Simulation summary

rhombohedral Pt<sub>3</sub>Te<sub>4</sub>(0001) deposited on rhombohedral RbTbSe<sub>2</sub>(10-14) by r²SCAN+rVV10 → smallest cross-interface atomic separation 3.25 Å, interfacial dipole energy 0.71 eV